First-principles data

## Na3BaIO6 (C2, #5)
DFT-r2SCAN results
first-step weight loss due to O2 release: 9.9 %